Calculated properties

Within r2SCAN, Hf2Zr [Pmma, #51] is found to have a unit cell volume (Z = 2) of 134.0 Å³.